| Crystal | Symmetry | Theory | Remark | Result |
|---|---|---|---|---|
| LiV2F6 | #102 | PBE+U | - | cell volume 213.7 Å³; number of atoms in the cell 18 |
| TiMnGaC | #186 | r²SCAN | doubtful | volume of the unit cell (8 atoms) 99.11 Å³ |
| SrMgAsO4F | #15 | GGA-PBEsol | - | cell volume (Z = 4) 414.2 Å³ |
| AlGa3P4 | #156 | r²SCAN | - | unit cell volume 162.4 Å³; number of formula units Z 1 |
| fergusonite YNbO4 | C2/c | r²SCAN | - | unit cell volume 295.4 Å³; number of formula units Z 4 |
| TaMoS4 | #164 | PBE+D3(BJ) | - | unit cell volume (Z = 2) 216.6 Å³; volume per atom 18.05 Å³ |
| BiTaSe4 | #65 | GGA-PBEsol | - | cell volume 330.1 Å³; number of atoms in the cell 12 |
| ordered Cd0.125Hg0.625Zn0.25S0.5Se0.5 | #38 | r²SCAN | - | unit-cell volume 828.7 Å³; number of atoms in the cell 32 |
| YCu2GeP | I4mm | MS-B86bl | - | unit cell volume (Z = 2) 159.4 Å³ |
| CuSe2F | #20 | SG4 | - | conventional cell volume (16 atoms) 280.8 Å³; volume per atom 17.55 Å³ |
| Ni2Sc2O5 | P21/c | r2SCAN+U | - | cell volume (Z = 4) 367.2 Å³ |
| SrLaLiSTe2 | #63 | PET-OMAD-S (machine-learned potential) | - | volume of the unit cell 676.6 Å³; number of formula units Z 4; volume per atom 28.19 Å³ |
| TaVO5 | I4mm | PET-OMat-S+D3(BJ) (machine-learned potential) | - | volume of the unit cell 243.8 Å³; number of formula units Z 2 |
| Nb2MoCN2 | Amm2 | GGA-PBEsol | - | volume of the conventional unit cell (12 atoms) 126.7 Å³ |
| Cr4Ni | Fmmm | HSE | - | cell volume 219.0 Å³; number of formula units Z 4; volume per atom 10.95 Å³ |
| Zn3PtW4O16 | #2 | r2SCAN+U | - | unit cell volume (Z = 2) 560.2 Å³ |